formula; symmetry; theory; result
YSb5O12; R-3m; DFT-r2SCAN; "mean phonon frequency ⟨ω⟩ for Y atoms 101 1/cm; mean phonon frequency ⟨ω⟩ for Sb atoms 217 1/cm; mean phonon frequency ⟨ω⟩ for O atoms 449 1/cm"
Y3Sc2Ga3O12 (YSGG); Ia-3d, #230; DFT-r2SCAN; "mean phonon frequency ⟨ω⟩ for Y atoms 176 1/cm; mean phonon frequency ⟨ω⟩ for Sc atoms 301 1/cm; mean phonon frequency ⟨ω⟩ for Ga atoms 255 1/cm; mean phonon frequency ⟨ω⟩ for O atoms 445 1/cm"
α-sodium disilicate; -; DFT-r2SCAN; "mean phonon frequency ⟨ω⟩ for Na atoms 203 1/cm; mean phonon frequency ⟨ω⟩ for Si atoms 599 1/cm; mean phonon frequency ⟨ω⟩ for O atoms 503 1/cm"
TlCdBr3 (thallium cadmium bromide); Pnma, #62; r2SCAN+rVV10; "mean phonon frequency ⟨ω⟩ for Tl atoms 39 1/cm; mean phonon frequency ⟨ω⟩ for Cd atoms 94 1/cm; mean phonon frequency ⟨ω⟩ for Br atoms 97 1/cm"
Gd7O12 (gadolinium oxide); R-3, #148; DFT-r2SCAN; "mean vibrational frequency 262 1/cm; Debye temperature ΘD based on the mean phonon frequency ⟨ω⟩ 503 K; width of the widest forbidden frequency range between phonon bands 38 1/cm; zero-point vibrational energy 48.8 meV/atom; specific heat capacity at constant volume cV (T = 298 K) 0.314 kJ/(kg K)"
Ga2CrVO6 (gallium chromium vanadium oxide); R3, #146; r2SCAN+U; "mean phonon frequency ⟨ω⟩ for Ga atoms 224 1/cm; mean phonon frequency ⟨ω⟩ for Cr atoms 326 1/cm; mean phonon frequency ⟨ω⟩ for V atoms 305 1/cm; mean phonon frequency ⟨ω⟩ for O atoms 473 1/cm"
GaRuSbO6; P42nm; DFT-r2SCAN; "mean phonon frequency ⟨ω⟩ for Ga atoms 228 1/cm; mean phonon frequency ⟨ω⟩ for Ru atoms 275 1/cm; mean phonon frequency ⟨ω⟩ for Sb atoms 235 1/cm; mean phonon frequency ⟨ω⟩ for O atoms 490 1/cm"
NaTlO2 (sodium thallium oxide); R-3m, #166; DFT-r2SCAN; "mean phonon frequency ⟨ω⟩ for Na atoms 190 1/cm; mean phonon frequency ⟨ω⟩ for Tl atoms 112 1/cm; mean phonon frequency ⟨ω⟩ for O atoms 338 1/cm"
Sr2Mg2Sb3; C2/m; r2SCAN+rVV10; "mean phonon frequency ⟨ω⟩ for Sr atoms 101 1/cm; mean phonon frequency ⟨ω⟩ for Mg atoms 216 1/cm; mean phonon frequency ⟨ω⟩ for Sb atoms 102 1/cm"
Sc3RhO6 (scandium rhodium oxide); R-3, #148; DFT-r2SCAN; "mean phonon frequency ⟨ω⟩ for Sc atoms 286 1/cm; mean phonon frequency ⟨ω⟩ for Rh atoms 250 1/cm; mean phonon frequency ⟨ω⟩ for O atoms 448 1/cm"
icosahedral boron arsenide (B6As); -; DFT-r2SCAN; "mean phonon frequency ⟨ω⟩ for B atoms 716 1/cm; mean phonon frequency ⟨ω⟩ for As atoms 260 1/cm"
IrSrTeO6; P312, #149; DFT-r2SCAN; "mean phonon frequency ⟨ω⟩ for Sr atoms 128 1/cm; mean phonon frequency ⟨ω⟩ for Ir atoms 194 1/cm; mean phonon frequency ⟨ω⟩ for Te atoms 243 1/cm; mean phonon frequency ⟨ω⟩ for O atoms 455 1/cm"
CrCuSr2O3S; P4/nmm, #129; DFT-r2SCAN; "mean phonon frequency ⟨ω⟩ for Sr atoms 143 1/cm; mean phonon frequency ⟨ω⟩ for Cu atoms 93 1/cm; mean phonon frequency ⟨ω⟩ for Cr atoms 309 1/cm; mean phonon frequency ⟨ω⟩ for O atoms 391 1/cm; mean phonon frequency ⟨ω⟩ for S atoms 227 1/cm"
FrGeCl3; R3m, #160; r2SCAN+rVV10; "mean phonon frequency ⟨ω⟩ for Fr atoms 35 1/cm; mean phonon frequency ⟨ω⟩ for Ge atoms 143 1/cm; mean phonon frequency ⟨ω⟩ for Cl atoms 130 1/cm"
La2ScVS6 (lanthanum scandium vanadium sulfide); P21/c, #14; DFT-r2SCAN; "mean phonon frequency ⟨ω⟩ for La atoms 100 1/cm; mean phonon frequency ⟨ω⟩ for Sc atoms 212 1/cm; mean phonon frequency ⟨ω⟩ for V atoms 204 1/cm; mean phonon frequency ⟨ω⟩ for S atoms 226 1/cm"
YAgTeS; R-3m; r2SCAN+rVV10; "mean phonon frequency ⟨ω⟩ for Ag atoms 71 1/cm; mean phonon frequency ⟨ω⟩ for Y atoms 134 1/cm; mean phonon frequency ⟨ω⟩ for Te atoms 98 1/cm; mean phonon frequency ⟨ω⟩ for S atoms 242 1/cm"